Computed values

Ca₂NpN₃ (C2/m) was studied in r2SCAN, where its absolute local spin moment on Np including SOC equals 1.83 μ_B and its net spin moment with SOC equals 1.87 μB per formula unit. Within r2SCAN+rVV10, K₃SnIrCl₈ (Pmn2₁) is found to have a theoretical minimum direct energy gap of 2.00 eV and a theoretical fundamental gap including spin–orbit effects of 1.85 eV. Ti₅Co₆In (Cmmm) was studied in r2SCAN, where its elastic stiffness C44 equals 97.8 GPa, its elastic stiffness C55 equals 103 GPa and its elastic stiffness C66 equals 88.4 GPa. Within r2SCAN+rVV10, P63/mmc Ti2AlN(10-10) on F-43m GaSb(110) is found to have a shortest nearest-neighbor distance across the interface of 2.54 Å and an interface dipole Δ of -0.40 eV. Cs₂WSe₄ (Pnma) was studied in r2SCAN+rVV10, where its E_form equals -1.04 eV atom⁻¹. OsNi₅ (Cmmm) was studied in MACE-MPA-0 (machine-learned potential), where its Voigt–Reuss–Hill shear modulus equals 106.6 GPa, its Young's modulus (Voigt–Reuss–Hill average) equals 277.4 GPa, its Poisson's ratio (Hill) equals 0.302, its longitudinal wave speed c_L in a polycrystal equals 5.693 km/s, its polycrystalline transverse sound velocity equals 3.034 km/s and its Θ_D (elastic) equals 446.3 K. Within r2SCAN+rVV10, Sr₂BiGaS₅ (Cmc2₁) (absolute temperature 300 K) is found to have a κ_ph ∥ a of 2.9 W/mK, a lattice thermal conductivity along the b axis of 1.1 W/mK and a c-axis phonon thermal conductivity k_ph of 1.2 W/mK. MnZnSe₂ (P-4m2) was studied in optB86b-vdW (remark: not the ground state), where its E_form equals -0.36 eV atom⁻¹. Within LAK, MgHF (Pmn2₁) is found to have a theoretical bandgap energy of 5.56 eV. Within r2SCAN, Mn₃Pt₁₂Al (P4/mmm) is found to have a ρλ product along the least favorable axis of 12.3 ×10⁻¹⁶ Ω m² and a degree of transport spin polarisation of 12 %. CoPdF₆ (R-3) (absolute temperature 300 K) was studied in r2SCAN+U, where its intragranular κ_lat along the a axis (grain size 100 nm) equals 6.5 W/mK, its κ_L ∥ b (within one 100 nm grain) equals 6.5 W/mK and its lattice thermal conductivity κ_L of an individual 100 nm crystallite along the c axis equals 9.2 W/mK. Within r2SCAN+rVV10, Sb₆O₅F₈ (P1) (remark: without LO-TO splitting) is found to have a highest Γ-point phonon frequency of 792 cm-1. YInSeS (P-6m2) was studied in r2SCAN+rVV10 and r2SCAN (remark: signs depend on the cell's orientation), where its piezoelectric strain constant d22 equals -2.9 pC/N. Within PBEsol, rock-salt YN (Fm-3m) (+1.5% biaxial strain parallel to (001)) is found to have a minimum optical phonon frequency ω_min at the Γ point (imaginary modes negative) of 126.0 cm-1. Sb8Te9 (R-3m) was studied in r2SCAN+rVV10, where its bulk modulus B equals 33 GPa. La₆MgGe₂S₁₄ (P3) was studied in r2SCAN, where its one-dimensional r.m.s. amplitude of vibration of lanthanum atoms at 298 K equals 0.088 Å, its one-dimensional r.m.s. amplitude of vibration of magnesium atoms at 298 K equals 0.100 Å, its one-dimensional r.m.s. amplitude of vibration of germanium atoms at 298 K equals 0.086 Å and its one-dimensional r.m.s. amplitude of vibration of sulfur atoms at 298 K equals 0.094 Å.